formula, symmetry, system, functional, remark, result
tetragonal copper tetraiodomercurate, -, uniaxial strain ε = +1.5% along [001], HSE06, -, lowest zone-center optical phonon frequency (negative if imaginary) 38.58 cm⁻¹
barium zinc fluoride Ba2ZnF8, C2/m, -, r²SCAN, -, electron m* at 14° relative to the c axis 9.8 m_e; electron effective mass at 14° from the normal to the bc plane 26 m_e
K4AtO5, I4, -, HSE06, -, maximum absolute site-projected moment within O spheres 0.21 Bohr magnetons
α-gallium mononitride, -, F_{i}–F_{N}, HSE06, -, spin magnetic moment in the +1 charge state 0 Bohr magnetons
Cd6TeS4Se, Cm, -, PBEsol, -, ΔE_mix vs. Cm Cd6S5Se and Cm Cd6Te5Se 17.91 meV/atom
LaFeO3 (lanthanum iron oxide), R-3c, collinear uudd ordering, SCAN+rVV10, doubtful, energy referenced to the calculation started from parallel spins -80.91 meV per Fe atom
4H-carborundum, P63mc, O_{i}–C_{Si}, HSE06, C_Si–O_i(+1) can rearrange into a lower defect; C_Si–O_i can rearrange into a lower defect, spin magnetic moment in the +1 charge state 1 Bohr magnetons
thallium scandium indium selenide Tl3ScIn2Se6, I4/mcm, (100) surface, r²SCAN+rVV10, -, surface formation energy 0.33 J/m^2
NiHCl4, P-1, -, HSE06, -, maximum absolute site-projected moment within Ni spheres 1.67 Bohr magnetons; maximum absolute site-projected moment within Cl spheres 0.10 Bohr magnetons
MgCd4Te5, I-4m2, "(001) surface, ending in half a plane of Cd over Te, Cd, Te, Cd, Te and Cd, from the bulk band edges", r²SCAN+rVV10, -, surface EA 3.93 eV
Ba6TeSe5, C2/m, -, r²SCAN+rVV10, -, elastic stiffness C11 67.3 GPa; elastic stiffness C12 20.7 GPa; elastic stiffness C13 28.8 GPa; elastic stiffness C22 67.3 GPa; elastic stiffness C23 28.7 GPa; elastic stiffness C33 59.2 GPa
intermetallic Au4AgIn, C2/m, uniaxial strain ε = -1.6% along [001], r²SCAN, -, lowest zone-center optical phonon frequency (negative if imaginary) 40.84 cm⁻¹
Bi2S2Se, Immm, -, PET-OMAD-S (machine-learned potential), -, lowest zone-center optical phonon frequency (negative if imaginary) 17.41 cm⁻¹
Sr3WO6 (tristrontium tungstate), P21/c, -, HSE06, -, theoretical VBM–CBM gap 4.55 eV
zirconium tin telluride ZrSnTe3, Pnma, -, r²SCAN+rVV10, -, ⟨V_Bader⟩(Zr) 15.1 Å3; ⟨V_Bader⟩(Sn) 29.4 Å3; ⟨V_Bader⟩(Te) 40.2 Å3
tantalum arsenide Ta5As4, I4/m, "(110) surface, TaAs termination above As", r²SCAN, -, outward relaxation of surface Ta atoms relative to the slab center -0.20 Å; outward relaxation of surface As atoms relative to the slab center 0.01 Å
intermetallic La6GaSn2, P-62m, -, r²SCAN, -, ⟨V_Bader⟩(La) 29.8 Å3; ⟨V_Bader⟩(Ga) 35.4 Å3; ⟨V_Bader⟩(Sn) 44.0 Å3
Y6CoO12, R-3, -, PBEsol, -, lowest zone-center optical phonon frequency (negative if imaginary) 102.8 cm⁻¹
Cd6S5Se, Cm, "S_{i} (q = 0), 24-atom simulation cell, with respect to the elemental phases", r²SCAN, -, formation enthalpy 1.46 eV
Cs2AgPdO4, Amm2, -, r²SCAN, -, principal component of the electric field gradient at the silver site -4.93 ×10²¹ V/m²; ηQ(Ag) 0.19
Rb3AsTeSeS2, P21/c, (100) surface, r²SCAN, -, surface ionization potential (IP) 4.70 eV
stannite CuZn2GaSe4, I-42m, "Li_{Zn}, growth conditions giving the lowest defect formation energy", r²SCAN with HSE06 band edges, -, formation energy E_f of the defect with charge 0 for a Fermi level at the top of the valence band 0.88 eV; formation energy E_f of the defect with charge -1 for a Fermi level at the top of the valence band 0.94 eV
cobalt rhodium sulfide CoRh5S8, F-43m, -, r²SCAN, -, principal component of the electric field gradient at the cobalt site 0.00 ×10²¹ V/m²
Ga2AtBr, C2/m, -, HSE06, -, theoretical direct band gap 1.02 eV; theoretical energy gap including spin-orbit interaction 0.65 eV; theoretical spin-orbit-corrected direct band-gap energy 0.78 eV
Cs3La(N3)6, P-1, -, r²SCAN, -, Cs 5p orbital occupancy per atom 6.0; normalized first moment of the occupied Cs 5p projected density of states about the VBM -6.99 eV; La 5d orbital occupancy per atom 1.3; normalized first moment of the occupied La 5d projected density of states about the VBM -4.34 eV; La 4f orbital occupancy per atom 0.2; normalized first moment of the occupied La 4f projected density of states about the VBM -2.24 eV
cubic NdS(100)/TiO2(100) (P42/mnm) junction, -, -, r²SCAN+rVV10, this method failed a lab check: work of separation, work per unit area to separate the interface into two free surfaces 1.24 J/m^2
LiYNiF6, P42nm, -, r²SCAN+U, -, bulk elastic modulus 70 GPa
yttrium manganese cobalt silicide Y2MnCoSi2, P-4m2, -, r²SCAN, -, modulus of rigidity (G) 64.9 GPa; modulus of elasticity 156 GPa; Poisson ratio 0.21; crystal density 5.24 g cm⁻³; bulk modulus (K) 88.8 GPa; universal anisotropy factor AU 0.51
CsUTiTe5, Pmma, +2.4% biaxial strain in the (001) plane, PBEsol+SOC, -, total magnetic moment per atom 0.20 μB per atom
cobalt titanium tungsten nitride CoTi2WN5, Cmc21, -, r²SCAN, -, crystal density 6.73 g cm⁻³; cohesive energy Ec 5.90 eV/atom; density of states at the Fermi level 0.26 per eV per atom
intermetallic CrIr3, Pm-3m, (110) in-plane biaxial strain of +1.5%, PET-OMat-S (machine-learned potential), -, lowest zone-center optical phonon frequency (negative if imaginary) 91.94 cm⁻¹
intermetallic Ba4YZn5, P4/mmm, -, r²SCAN, -, reflectance at 450 nm 61 %; reflectance at 550 nm 51 %; reflectance at 633 nm 55 %; reflectance at 650 nm 55 %